r²SCAN+rVV10 run on scheelite strontium tungsten oxide (space group I4_1/a, tetragonal) finished: conventional cell volume = 345.8 Å³, number of formula units Z = 4
PET-MAD-S 1.6 (machine-learned potential) run on La3Pt3As4 (space group I-43d) finished: unit cell volume (40 atoms) = 886.1 Å³